- monoclinic Dy2O3: r²SCAN energy of the self-trapped hole level above the valence band maximum 1.83 eV, E_ST (hole) 0.50 eV
- orthorhombic KC3H3O4N2·H2O (No. 58): r²SCAN energy of the self-trapped hole level above the valence band maximum 2.40 eV, E_ST (hole) 0.88 eV